Q: What does r2SCAN+rVV10 give for Mn2HfSe6 (No. 12)?
A: The elastic tensor component C11 is 36.3 GPa, the elastic tensor component C12 is 11.9 GPa, the elastic tensor component C13 is 29.9 GPa, the elastic tensor component C22 is 121 GPa, the elastic tensor component C23 is 22.8 GPa and the elastic tensor component C33 is 72.2 GPa.

Q: What does DFT-HSE06 give for CuFeO2 (I213)?
A: The calculated band gap Eg is 2.83 eV.
Experimentally, CuFeO2 (R-3m) has a band gap of 1.5 eV (p-type).